Simulation summary

We ran PBEsol on NaCd3 (Pm-3m) and found that its unit cell volume is 88.11 Å³ and its number of formula units Z is 1.
When trigonal F₉HgK₃Zn₂ (P3̄m1) is calculated with r2SCAN, the cell volume (Z = 1) is 221.8 Å³ and the volume per atom is 14.79 Å³.
We ran PBEsol on tetragonal CsMgP (P4/nmm) and found that its cell volume (6 atoms) is 168.3 Å³.
When orthorhombic Sb2Se3 (Pnma) is calculated with rev-vdW-DF2, the cell volume (Z = 4) is 547.6 Å³ and the volume per atom is 27.38 Å³.